Simulation summary

r²SCAN predicts that orthorhombic NpMgCsF6 (Imma) has an electron effective mass for density of states calculations of 37 m₀, a NC (300 K) of 5.7e+21 per cm³, an energy separation to the next conduction band of the same spin of 0.17 eV, a hole density-of-states effective mass of 32 m₀, a hole effective density of states (Nv) at 300 K of 4.6e+21 per cm³ and a splitting between the top valence band and the next same-spin band of 0.09 eV.
r2SCAN+U gives CrVO3 (P1) an electron effective mass for density of states calculations of 11 m₀, a NC (300 K) of 9.1e+20 per cm³, an energy separation to the next conduction band of the same spin of 0.13 eV, an effective mass of holes of 14 m₀, a hole density-of-states effective mass of 12 m₀ and a hole effective density of states (Nv) at 300 K of 1e+21 per cm³.
r2SCAN+U+rVV10 predicts that cubic MnRb2GeBr6 (Fm-3m) has an electron effective mass for density of states calculations of 0.83 m₀, a NC (300 K) of 1.9e+19 per cm³, an energy separation to the next conduction band of the same spin of 0.68 eV, an effective mass of holes of 1.2 m₀, a hole density-of-states effective mass of 2.4 m₀ and a hole effective density of states (Nv) at 300 K of 9.1e+19 per cm³.
r2SCAN+rVV10 predicts that Na2(HPO3F)2·5H2O (C2/c) has an electron effective mass for density of states calculations of 0.55 m₀, a NC (300 K) of 1e+19 per cm³, a gap to the next-higher conduction band of 1.07 eV, an effective mass of holes of 16 m₀, a hole density-of-states effective mass of 14 m₀ and a hole effective density of states (Nv) at 300 K of 1.3e+21 per cm³.
r²SCAN gives monoclinic MnCu2GeTe2S2 (C2) an electron effective mass for density of states calculations of 0.29 m₀, a NC (300 K) of 4e+18 per cm³, an energy separation to the next conduction band of the same spin of 0.78 eV, an effective mass of holes of 1.2 m₀, a hole density-of-states effective mass of 2.1 m₀ and a hole effective density of states (Nv) at 300 K of 7.7e+19 per cm³.
r²SCAN predicts that rhombohedral Ba3GaB3O9 (R-3) has an electron effective mass for density of states calculations of 0.75 m₀, a NC (300 K) of 1.6e+19 per cm³, a gap to the next-higher conduction band of 0.77 eV, an effective mass of holes of 12 m₀, a hole density-of-states effective mass of 14 m₀ and a hole effective density of states (Nv) at 300 K of 1.3e+21 per cm³.
r2SCAN+rVV10 predicts that monoclinic PaCaRb2Te4 (P2/m) has an electron effective mass for density of states calculations of 12 m₀, a NC (300 K) of 1e+21 per cm³, an energy separation to the next conduction band of the same spin of 0.07 eV, a hole density-of-states effective mass of 17 m₀, a hole effective density of states (Nv) at 300 K of 1.7e+21 per cm³ and a splitting between the top valence band and the next same-spin band of 0.04 eV.
r2SCAN+rVV10 gives CsZnInCl4 (P21/m) an electron effective mass for density of states calculations of 1.9 m₀, a NC (300 K) of 6.4e+19 per cm³, a gap to the next-higher conduction band of 0.48 eV, an effective mass of holes of 1.6 m₀, a hole density-of-states effective mass of 5.2 m₀ and a hole effective density of states (Nv) at 300 K of 2.9e+20 per cm³.
r²SCAN gives Y(OH)Se (P21/m) an electron effective mass for density of states calculations of 2.3 m₀, a NC (300 K) of 8.8e+19 per cm³, a gap to the next-higher conduction band of 0.42 eV, an effective mass of holes of 0.82 m₀, a hole density-of-states effective mass of 1.9 m₀ and a hole effective density of states (Nv) at 300 K of 6.7e+19 per cm³.
r2SCAN+U gives trigonal VMgAgCl6 (P-31c) an electron effective mass for density of states calculations of 8.9 m₀, a NC (300 K) of 6.6e+20 per cm³, an energy separation to the next conduction band of the same spin of 0.00 eV, an effective mass of holes of 5.9 m₀, a hole density-of-states effective mass of 7.8 m₀ and a hole effective density of states (Nv) at 300 K of 5.5e+20 per cm³.
r2SCAN+rVV10 gives C15H12O4 (P21) an electron effective mass for density of states calculations of 14 m₀, a NC (300 K) of 1.3e+21 per cm³, a gap to the next-higher conduction band of 0.00 eV, an effective mass of holes of 7.1 m₀, a hole density-of-states effective mass of 10 m₀ and a hole effective density of states (Nv) at 300 K of 8e+20 per cm³.
r²SCAN predicts that K3Al4(PO4)2F9 (P21/m) has an electron effective mass for density of states calculations of 0.53 m₀, a NC (300 K) of 9.8e+18 per cm³, a gap to the next-higher conduction band of 0.65 eV, an effective mass of holes of 34 m₀, a hole density-of-states effective mass of 21 m₀ and a hole effective density of states (Nv) at 300 K of 2.4e+21 per cm³.
r2SCAN+U gives rhombohedral MnFeTiP3O12 (R3c) an electron effective mass for density of states calculations of 14 m₀, a NC (300 K) of 1.3e+21 per cm³, an energy separation to the next conduction band of the same spin of 0.06 eV, an effective mass of holes of 4.8 m₀, a hole density-of-states effective mass of 10 m₀ and a hole effective density of states (Nv) at 300 K of 8e+20 per cm³.
r²SCAN gives orthorhombic CdPb6TeO10 (C2221) an electron effective mass for density of states calculations of 0.40 m₀, a NC (300 K) of 6.5e+18 per cm³, a gap to the next-higher conduction band of 0.46 eV, an effective mass of holes of 4.1 m₀, a hole density-of-states effective mass of 4.6 m₀ and a hole effective density of states (Nv) at 300 K of 2.5e+20 per cm³.
r2SCAN+U predicts that tetragonal VScLiF6 (P42nm) has an electron effective mass for density of states calculations of 6.9 m₀, a NC (300 K) of 4.6e+20 per cm³, an energy separation to the next conduction band of the same spin of 0.00 eV, an E_CBM(opposite spin) − E_CBM of 0.04 eV, an effective mass of holes of 48 m₀ and a hole density-of-states effective mass of 13 m₀.
r²SCAN gives monoclinic BiIrAs (P21/c) an electron effective mass for density of states calculations of 1.4 m₀, a NC (300 K) of 4.3e+19 per cm³, a gap to the next-higher conduction band of 0.00 eV, an effective mass of holes of 0.32 m₀, a hole density-of-states effective mass of 0.99 m₀ and a hole effective density of states (Nv) at 300 K of 2.5e+19 per cm³.